DFT results

KMnSn3O8 [Cm], 119Sn Mössbauer spectrum
functional: DFT-r2SCAN
average isomer shift relative to CaSnO₃ or SnO₂: 0.21 mm/s

Mg₄In₄Sn₅ [I4/m], 119Sn Mössbauer spectrum
functional: DFT-r2SCAN
average isomer shift relative to CaSnO₃ or SnO₂: 2.65 mm/s